Computed values

r²SCAN + SOC run on α-krypton difluoride finished: valence spin splitting = 0.00 meV, valence spin splitting coefficient α = 0.00 eV Å, conduction spin splitting = 0.00 meV, conduction spin splitting coefficient α = 0.00 eV Å
r²SCAN + SOC run on Ca2PbI6 (R-3m) finished: valence spin splitting = 0.00 meV, valence spin splitting coefficient α = 0.00 eV Å, conduction spin splitting = 0.00 meV, conduction spin splitting coefficient α = 0.00 eV Å
r²SCAN + SOC run on K3Pb2PaS6 (C2/m) finished: valence spin splitting = 0.00 meV, valence spin splitting coefficient α = 0.00 eV Å, conduction spin splitting = 0.00 meV, conduction spin splitting coefficient α = 0.00 eV Å
r²SCAN + SOC run on Bi2CdS4 (C2/m) finished: valence spin splitting = 0.00 meV, valence spin splitting coefficient α = 0.00 eV Å, conduction spin splitting = 0.00 meV, conduction spin splitting coefficient α = 0.00 eV Å
r²SCAN + SOC run on AgCs3O8Te2 (P-3m1) finished: valence spin splitting = 0.00 meV, valence spin splitting coefficient α = 0.00 eV Å, conduction spin splitting = 0.00 meV, conduction spin splitting coefficient α = 0.00 eV Å
r²SCAN + SOC run on Pb2ScSbO6 (C2/c) finished: valence spin splitting = 0.00 meV, valence spin splitting coefficient α = 0.00 eV Å, conduction spin splitting = 0.00 meV, conduction spin splitting coefficient α = 0.00 eV Å
r²SCAN + SOC run on H6I2N2Sr (C2/m) finished: valence spin splitting = 0.00 meV, valence spin splitting coefficient α = 0.00 eV Å, conduction spin splitting = 0.00 meV, conduction spin splitting coefficient α = 0.00 eV Å
r²SCAN + SOC run on C10H8I3N2Sb (P-1) finished: valence spin splitting = 0.00 meV, valence spin splitting coefficient α = 0.00 eV Å, conduction spin splitting = 0.00 meV, conduction spin splitting coefficient α = 0.00 eV Å
r²SCAN + SOC run on Na2Li3CuO4 (C2/m) finished: valence spin splitting = 0.00 meV, valence spin splitting coefficient α = 0.00 eV Å, conduction spin splitting = 0.00 meV, conduction spin splitting coefficient α = 0.00 eV Å
r²SCAN + SOC run on InPo2Tl (I4/mcm) finished: valence spin splitting = 0.00 meV, valence spin splitting coefficient α = 0.00 eV Å, conduction spin splitting = 0.00 meV, conduction spin splitting coefficient α = 0.00 eV Å
r²SCAN + SOC run on CuO8W2Y (P2/c) finished: valence spin splitting = 0.00 meV, valence spin splitting coefficient α = 0.00 eV Å, conduction spin splitting = 0.00 meV, conduction spin splitting coefficient α = 0.00 eV Å
r²SCAN + SOC run on Tl2MgHfO6 (R3) finished: valence spin splitting = 19 meV, valence spin splitting coefficient α = 0.13 eV Å, conduction spin splitting = 0.00 meV, conduction spin splitting coefficient α = 0.09 eV Å